DFT results

At the r2SCAN with HSE06's shift level, amorphous Si81H19 at 2.291 g/cm³ (remark: a learned potential made the glass; this method failed a lab check: refractive index) shows a refractive index at a wavelength of 633 nm of 4.015.